Computed values

Yb2(SeO4)3 (P21/c) / r²SCAN / energy above the convex hull: 0.0 meV/atom / cohesive energy: 4.27 eV per atom / ρ: 4.51 g cm⁻³ / SOC-corrected formation energy: -1.592 eV per atom
Rb2GeSi3O9 (P63/m), at 600 K / r²SCAN / lattice contribution to the thermal conductivity along a within one grain of size 100 nm: 1.8 W/(m·K) / intragranular κ_lat along the b axis (grain size 100 nm): 1.8 W/(m·K) / phonon thermal conductivity in the c direction inside one 100 nm grain: 2.9 W/(m·K)